Computed values

PET-OMat, harmonic, on a structure that the potential relaxed and DFT didn't gives NbOF (P2/m) a lowest zone-center optical phonon frequency (MLIP, imaginary shown as negative) of 36 1/cm, a highest Γ-point phonon frequency without LO-TO splitting (machine-learning potential) of 595 1/cm, a lowest phonon frequency at cell-doubling wavevectors from a machine-learning potential (negative if imaginary) of -19 1/cm, an imaginary soft-mode frequency from an ML potential (most negative value, 0 if none) of -19 1/cm and a maximum phonon frequency (machine-learning potential) of 644 1/cm.

a learned potential, harmonic, on a structure that the potential relaxed and DFT didn't gives La₄Ni₂HfTiO₁₂ (P1̄) a lowest zone-center optical phonon frequency (MLIP, imaginary shown as negative) of -159 1/cm, a highest Γ-point phonon frequency without LO-TO splitting (machine-learning potential) of 798 1/cm, a lowest phonon frequency at cell-doubling wavevectors from a machine-learning potential (negative if imaginary) of -159 1/cm, an imaginary soft-mode frequency from an ML potential (most negative value, 0 if none) of -159 1/cm and a maximum phonon frequency (machine-learning potential) of 800 1/cm.

PET-MAD, harmonic, on a structure that the potential relaxed and DFT didn't predicts that RuPd₃P₅ (Pc) has a lowest zone-center optical phonon frequency (MLIP, imaginary shown as negative) of 19 1/cm, a highest Γ-point phonon frequency without LO-TO splitting (machine-learning potential) of 476 1/cm, a lowest phonon frequency at cell-doubling wavevectors from a machine-learning potential (negative if imaginary) of 10 1/cm, an imaginary soft-mode frequency from an ML potential (most negative value, 0 if none) of 0 1/cm, a maximum phonon frequency (machine-learning potential) of 476 1/cm and a MLIP-predicted mean phonon wavenumber of 239 1/cm.

a learned potential, harmonic, on a structure that the potential relaxed and DFT didn't gives GeSb3Se6 (R3) a lowest zone-center optical phonon frequency (MLIP, imaginary shown as negative) of 13 1/cm, a highest Γ-point phonon frequency without LO-TO splitting (machine-learning potential) of 238 1/cm, a lowest phonon frequency at cell-doubling wavevectors from a machine-learning potential (negative if imaginary) of 15 1/cm and a maximum phonon frequency (machine-learning potential) of 238 1/cm.